KTlO2 (space group R-3m), K on the Tl site, in the growth environment that most promotes this defect; r2SCAN with HSE06 band edges (remark: further charges may be stable); energy of defect formation with the Fermi level at the gap centre: 2.93 eV
KNdS2 (space group R-3m), Ba substituting for K, in the growth environment that most promotes this defect; r2SCAN+rVV10 with HSE06 band edges; energy of defect formation with the Fermi level at the gap centre: -1.04 eV
monoclinic WO3 (space group P21/c), interstitial Cu, in the growth that favours it most; r2SCAN with HSE06 band edges (remark: further charges may be stable); energy of defect formation with the Fermi level at the gap centre: -1.46 eV
MoSeS (space group P-6m2), S vacancy defect, in the growth environment that most promotes this defect; r2SCAN+rVV10 with HSE06 band edges; energy of defect formation with the Fermi level at the gap centre: 1.90 eV
BiSnBS4 (space group P21), Pb on Bi's site, in the growth that favours it most; r2SCAN+rVV10 with HSE06 band edges; energy of defect formation with the Fermi level at the gap centre: 0.21 eV
pyrite PtN2, C substituting for N, chemical potential limit: equilibrium with host decomposition phases; r2SCAN with HSE06 band edges; energy of defect formation with the Fermi level at the gap centre: 0.19 eV
zinc-blende AlN, N on the Al site, in the growth environment that most promotes this defect; r2SCAN with HSE06 band edges; energy of defect formation with the Fermi level at the gap centre: 9.09 eV
BaY2Te4 (space group Pnma), Te vacancy defect, 4c site (0.37, 0.25, 0.53), most favorable growth conditions for this defect; r2SCAN+rVV10 with HSE06 band edges (remark: further charges may be stable); energy of defect formation with the Fermi level at the gap centre: 0.77 eV
Y3ScO6 (space group Ia-3), Zr substituting for Sc, in the growth environment that most promotes this defect; r2SCAN with HSE06 band edges (remark: further charges may be stable); energy of defect formation with the Fermi level at the gap centre: -1.70 eV
AcBi3S6 (space group P2_1/m), S vacancy defect, 2e position (0.1, 0.25, 0.93), grown under conditions most conducive to this defect; r2SCAN+rVV10 with HSE06 band edges (remark: further charges may be stable); energy of defect formation with the Fermi level at the gap centre: 1.02 eV
SrSiO3 (space group P-1), Al substituting for Si, 2i site, fractional coordinates 0.04, 0.02, 0.7, growth regime where this defect forms most readily; r2SCAN with HSE06 band edges; energy of defect formation with the Fermi level at the gap centre: 0.38 eV
In4As3P (space group Pmm2), O on As's site, site 2g at 0 0.25 0.75, in the growth that favours it most; r2SCAN+rVV10 with HSE06 band edges; energy of defect formation with the Fermi level at the gap centre: 1.52 eV
Tb2SiCl2 (space group P-3m1), Cl vacancy defect, in the growth environment that most promotes this defect; r2SCAN+rVV10 with HSE06 band edges; energy of defect formation with the Fermi level at the gap centre: 0.91 eV
CsMgH3 (space group R-3m), Cs vacancy, site 3a at 0 0 0, in equilibrium with the phases into which the crystal would decompose; r2SCAN with HSE06 band edges (remark: further charges may be stable); energy of defect formation with the Fermi level at the gap centre: 2.19 eV
Sr4SbAsO (space group I4mm), As vacancy defect, in the growth environment that most promotes this defect; r2SCAN+rVV10 with HSE06 band edges; energy of defect formation with the Fermi level at the gap centre: 0.16 eV
AuAlSe2 (space group Ibam), Au vacancy defect, in the growth environment that most promotes this defect; r2SCAN+rVV10 with HSE06 band edges; energy of defect formation with the Fermi level at the gap centre: -0.28 eV
sulvanite-type Cu3NbTe4, Nb on the Cu site, in the growth environment that most promotes this defect; r2SCAN+rVV10 with HSE06 band edges; energy of defect formation with the Fermi level at the gap centre: 1.89 eV
PbSe2 (space group Pa-3), H in an interstitial position, in the growth environment that most promotes this defect; r2SCAN+rVV10 with HSE06 band edges; energy of defect formation with the Fermi level at the gap centre: 0.19 eV
BaCu2Se2 (space group Pnma), Cu vacancy, site 4c at 0.06 0.25 0.89, in the growth that favours it most; r2SCAN with HSE06 band edges; energy of defect formation with the Fermi level at the gap centre: -0.41 eV
cubic double perovskite Ba2ScTaO6, Ta on the Sc site, in the growth environment that most promotes this defect; r2SCAN with HSE06 band edges; energy of defect formation with the Fermi level at the gap centre: -3.45 eV
delta-GaSe (space group P63mc), As on Se's site, site 2b at 1/3 2/3 0.61, in the growth that favours it most; r2SCAN+rVV10 with HSE06 band edges; energy of defect formation with the Fermi level at the gap centre: 0.47 eV
La2CuGaSe5 (space group Cmc21), Mg on La's site, site 4a at 0 0.12 0, in the growth that favours it most; r2SCAN+rVV10 with HSE06 band edges; energy of defect formation with the Fermi level at the gap centre: 1.34 eV
La2Zn2O5 (space group Pnma), Al substituting for Zn, 4a site (0, 0, 0), most favorable growth conditions for the defect; r2SCAN with HSE06 band edges (remark: further charges may be stable); energy of defect formation with the Fermi level at the gap centre: 0.15 eV
Ca3Ga2P4 (space group C2/c), Ca vacancy defect, 8f (0.12, 0.37, 0.98), growth conditions giving the lowest defect formation energy; r2SCAN with HSE06 band edges; energy of defect formation with the Fermi level at the gap centre: 0.87 eV
MgSnN2 (space group Pna21), Er on Mg's site, in equilibrium with the phases into which the crystal would decompose; r2SCAN with HSE06 band edges; energy of defect formation with the Fermi level at the gap centre: 0.31 eV
BaSrAg2Te2F2 (space group P4mm), Ag vacancy, in the growth that favours it most; r2SCAN with HSE06 band edges; energy of defect formation with the Fermi level at the gap centre: -0.22 eV
Cu2CdSnTe3S (space group Cm), Cd vacancy, in the growth that favours it most; r2SCAN+rVV10 with HSE06 band edges; energy of defect formation with the Fermi level at the gap centre: 0.91 eV
stannite-type CuZn2GaS4, Zn vacancy defect, in the growth environment that most promotes this defect; r2SCAN with HSE06 band edges (remark: further charges may be stable); energy of defect formation with the Fermi level at the gap centre: 0.46 eV
LiNb3O8 (space group Cmcm), Ni on Li's site, in the growth that favours it most; r2SCAN with HSE06 band edges (remark: further charges may be stable); energy of defect formation with the Fermi level at the gap centre: -0.34 eV
Ba2Hf3O8 (space group C2/m), H in an interstitial position, in the growth environment that most promotes this defect; r2SCAN with HSE06 band edges; energy of defect formation with the Fermi level at the gap centre: 0.76 eV
ZnAs (space group Pbca), As vacancy defect, in the growth environment that most promotes this defect; r2SCAN with HSE06 band edges; energy of defect formation with the Fermi level at the gap centre: 1.72 eV
Cu2HgSnSeS3 (space group Cm), F substituting for S, 2a site (0.89, 0, 0.77), most favorable growth conditions for the defect; r2SCAN with HSE06 band edges (remark: further charges may be stable); energy of defect formation with the Fermi level at the gap centre: 0.92 eV